Simulation summary

1. intermetallic CrNi2Pd (P4/mmm, no. 123): LDA+SOC total magnetic moment 2.22 μB per formula unit
2. Li2BeSiO4 (C2221): r2SCAN total magnetic moment 0.00 μB per formula unit